Computed values

At the DFT-PBEsol level, a neutral O vacancy (next to 1 Ti and 1 Zr) in Ba2O6TiZr [P4mm, no. 99] (30-atom supercell, referenced to the pure elements) (remark: doubtful: it relaxed to a cell whose proportions differ from the given one's by over 8%) shows a formation energy of 6.2 eV. At the DFT (r2SCAN) level, ordered Mg1.5Cd1.5Rh [P-62m, no. 189] shows a resistivity times mean free path along worst axis of 18.2 ×10⁻¹⁶ Ω m².